Computed values

Al₇Cr₂Ga₅Ti₂ [I4̄2m, no. 121]
functional: DFT (PBEsol)
V/N: 14.8 A^3/atom